DFT results

| Formula | Space group | Functional | Result |
|---|---|---|---|
| ZnPt5P | P4/mmm | TM | conventional cell volume 103.3 Å³; number of formula units Z 1 |
| Zn2SiGeAs4 | I-4 | PBEsol | conventional cell volume 349.1 Å³; number of formula units Z 2 |
| NaHf2N3 | P-3m1 | r²SCAN | conventional cell volume 75.54 Å³; number of atoms in the cell 6; volume per atom 12.59 Å³ |
| Na4Al3Ta(PO4)6 | P1 | r²SCAN | conventional cell volume (38 atoms) 446.5 Å³ |
| K3Sc2CrSe6 | C2/m | r²SCAN+rVV10 | conventional cell volume (Z = 2) 596.4 Å³ |
| Rb3NaO12 | I-42m | SevenNet-l3i5 (machine-learned potential) | conventional cell volume (32 atoms) 594.7 Å³; volume per atom 18.58 Å³ |
| tetrataenite (NiFe) | - | PBEsol | conventional cell volume (Z = 1) 21.71 Å³ |
| yttrium sesquioxide | P2_1/m | PBE | conventional cell volume 278.4 Å³; number of atoms in the cell 20; volume per atom 13.92 Å³ |